Within r²SCAN + SOC, electrons in MgCd3O4 (space group Cmmm) (remark: The undoped crystal's own electrons and holes change the coefficient by 10 μV/K or more up to 10¹⁸ per cm³ at 600 K and up to 10¹⁹ at 900 K, and the second set's often at heavier doping and lower temperature too. Those values hang on the gap, and on giving electrons and holes the same relaxation time. r2SCAN usually makes a gap too narrow. HSE06 gives these bands a gap of 1.33 eV) is found to have a S at carrier concentration 1e+18 cm⁻³ and T = 900 K of -146 μV/K, a S at carrier concentration 1e+19 cm⁻³ and T = 900 K of -205 μV/K and a S at carrier concentration 1e+20 cm⁻³ and T = 900 K of -87 μV/K.
Hole carriers in Cu₂HgSnTe₃Se (space group Cm) was studied in r²SCAN + SOC (remark: The undoped crystal's own electrons and holes change the coefficient by 10 μV/K or more up to 10²⁰ per cm³ at 300 K, up to 10²⁰ at 600 K and up to 10²⁰ at 900 K, and the second set's often at heavier doping and lower temperature too. Those values, of which some even have their sign reversed, hang on the overlap, and on giving electrons and holes the same relaxation time. r2SCAN can close a real gap. HSE06 gives these bands a gap of 0.15 eV), where its S at carrier concentration 1e+18 cm⁻³ and T = 900 K equals -20 μV/K, its S at carrier concentration 1e+19 cm⁻³ and T = 900 K equals -14 μV/K, its S at carrier concentration 1e+20 cm⁻³ and T = 900 K equals 41 μV/K and its S at carrier concentration 1e+21 cm⁻³ and T = 900 K equals 105 μV/K.
Hole carriers in LaP<sub>2</sub> (lanthanum phosphide) (space group Cc, no. 9) was studied in HSE06 + SOC, where its S at carrier concentration 1e+18 cm⁻³ and T = 900 K equals 436 μV/K, its S at carrier concentration 1e+19 cm⁻³ and T = 900 K equals 465 μV/K, its S at carrier concentration 1e+20 cm⁻³ and T = 900 K equals 276 μV/K and its S at carrier concentration 1e+21 cm⁻³ and T = 900 K equals 117 μV/K.
Within HSE06 + SOC, hole carriers in MgSeO<sub>3</sub> (space group Pnma, no. 62) is found to have a S at carrier concentration 1e+18 cm⁻³ and T = 900 K of 788 μV/K, a S at carrier concentration 1e+19 cm⁻³ and T = 900 K of 589 μV/K, a S at carrier concentration 1e+20 cm⁻³ and T = 900 K of 391 μV/K and a S at carrier concentration 1e+21 cm⁻³ and T = 900 K of 197 μV/K.
Within r²SCAN + SOC, hole carriers in TaPtS<sub>5</sub> (tantalum platinum sulfide) (space group Cmcm, no. 63) (remark: The undoped crystal's own electrons and holes change the coefficient by 10 μV/K or more up to 10²⁰ per cm³ at 300 K, up to 10²¹ at 600 K and up to 10²¹ at 900 K, and the second set's often at heavier doping and lower temperature too. Those values hang on the overlap, and on giving electrons and holes the same relaxation time. r2SCAN can close a real gap. HSE06 gives these bands no gap) is found to have a S at carrier concentration 1e+19 cm⁻³ and T = 900 K of 5 μV/K and a S at carrier concentration 1e+21 cm⁻³ and T = 900 K of 11 μV/K.
Within r²SCAN + SOC, hole carriers in 2H-GaP is found to have a S at carrier concentration 1e+18 cm⁻³ and T = 900 K of 644 μV/K, a S at carrier concentration 1e+19 cm⁻³ and T = 900 K of 446 μV/K, a S at carrier concentration 1e+20 cm⁻³ and T = 900 K of 255 μV/K and a S at carrier concentration 1e+21 cm⁻³ and T = 900 K of 104 μV/K.
Within HSE06 + SOC, hole carriers in ZrW<sub>2</sub>O<sub>8</sub> (zirconium tungsten oxide) (space group P-3m1, no. 164) is found to have a S at carrier concentration 1e+18 cm⁻³ and T = 900 K of 882 μV/K, a S at carrier concentration 1e+19 cm⁻³ and T = 900 K of 684 μV/K, a S at carrier concentration 1e+20 cm⁻³ and T = 900 K of 485 μV/K and a S at carrier concentration 1e+21 cm⁻³ and T = 900 K of 287 μV/K.
Holes in YOF (space group Fddd) was studied in HSE06 + SOC, where its S at carrier concentration 1e+18 cm⁻³ and T = 900 K equals 839 μV/K, its S at carrier concentration 1e+19 cm⁻³ and T = 900 K equals 641 μV/K, its S at carrier concentration 1e+20 cm⁻³ and T = 900 K equals 442 μV/K and its S at carrier concentration 1e+21 cm⁻³ and T = 900 K equals 246 μV/K.
Hole carriers in TlTbS<sub>2</sub> (thallium terbium sulfide) (space group R-3m, no. 166) was studied in hybrid DFT (HSE06), where its S at carrier concentration 1e+18 cm⁻³ and T = 900 K equals 512 μV/K, its S at carrier concentration 1e+19 cm⁻³ and T = 900 K equals 317 μV/K and its S at carrier concentration 1e+20 cm⁻³ and T = 900 K equals 143 μV/K.
Electrons in KNaTiO3 (space group C2/c) was studied in r²SCAN + SOC (remark: The electrons are so heavy that they may hop rather than move in bands, which the calculation assumes), where its S at carrier concentration 1e+18 cm⁻³ and T = 900 K equals -815 μV/K, its S at carrier concentration 1e+19 cm⁻³ and T = 900 K equals -617 μV/K, its S at carrier concentration 1e+20 cm⁻³ and T = 900 K equals -418 μV/K and its S at carrier concentration 1e+21 cm⁻³ and T = 900 K equals -220 μV/K.
Within r²SCAN + SOC, hole carriers in Sr<sub>5</sub>As<sub>4</sub> (strontium arsenide) (space group Cmce, no. 64) (remark: The undoped crystal's own electrons and holes change the coefficient by 10 μV/K or more up to 10¹⁸ per cm³ at 600 K and up to 10¹⁹ at 900 K, and the second set's often at heavier doping and lower temperature too. Those values hang on the gap, and on giving electrons and holes the same relaxation time. r2SCAN usually makes a gap too narrow. HSE06 gives these bands a gap of 1.03 eV) is found to have a S at carrier concentration 1e+18 cm⁻³ and T = 900 K of 21 μV/K, a S at carrier concentration 1e+19 cm⁻³ and T = 900 K of 248 μV/K, a S at carrier concentration 1e+20 cm⁻³ and T = 900 K of 242 μV/K and a S at carrier concentration 1e+21 cm⁻³ and T = 900 K of 67 μV/K.
Conduction-band electrons in YPS (space group Pnma, no. 62) was studied in HSE06 + SOC, where its S at carrier concentration 1e+18 cm⁻³ and T = 900 K equals -481 μV/K, its S at carrier concentration 1e+19 cm⁻³ and T = 900 K equals -392 μV/K, its S at carrier concentration 1e+20 cm⁻³ and T = 900 K equals -201 μV/K and its S at carrier concentration 1e+21 cm⁻³ and T = 900 K equals -61 μV/K.
Within HSE06 + SOC, hole carriers in Ag<sub>3</sub>CuIn<sub>4</sub>Te<sub>8</sub> (silver copper indium telluride) (space group P-4, no. 81) is found to have a S at carrier concentration 1e+18 cm⁻³ and T = 900 K of 504 μV/K, a S at carrier concentration 1e+19 cm⁻³ and T = 900 K of 400 μV/K, a S at carrier concentration 1e+20 cm⁻³ and T = 900 K of 212 μV/K and a S at carrier concentration 1e+21 cm⁻³ and T = 900 K of 83 μV/K.
Within r²SCAN + SOC, electrons in CaGeF6 (space group Fm-3m) is found to have a S at carrier concentration 1e+18 cm⁻³ and T = 900 K of -586 μV/K, a S at carrier concentration 1e+19 cm⁻³ and T = 900 K of -389 μV/K, a S at carrier concentration 1e+20 cm⁻³ and T = 900 K of -200 μV/K and a S at carrier concentration 1e+21 cm⁻³ and T = 900 K of -63 μV/K.
Within r²SCAN + SOC, electrons in FeGeS (space group P21/c) (remark: The undoped crystal's own electrons and holes change the coefficient by 10 μV/K or more up to 10¹⁹ per cm³ at 600 K and up to 10²⁰ at 900 K, and the second set's often at heavier doping and lower temperature too. Those values hang on the gap, and on giving electrons and holes the same relaxation time. r2SCAN usually makes a gap too narrow) is found to have a S at carrier concentration 1e+18 cm⁻³ and T = 900 K of -154 μV/K, a S at carrier concentration 1e+19 cm⁻³ and T = 900 K of -178 μV/K, a S at carrier concentration 1e+20 cm⁻³ and T = 900 K of -286 μV/K and a S at carrier concentration 1e+21 cm⁻³ and T = 900 K of -184 μV/K.
Within r²SCAN + SOC, conduction-band electrons in alpha-NaAlH<sub>4</sub> is found to have a S at carrier concentration 1e+18 cm⁻³ and T = 900 K of -724 μV/K, a S at carrier concentration 1e+19 cm⁻³ and T = 900 K of -526 μV/K, a S at carrier concentration 1e+20 cm⁻³ and T = 900 K of -336 μV/K and a S at carrier concentration 1e+21 cm⁻³ and T = 900 K of -174 μV/K.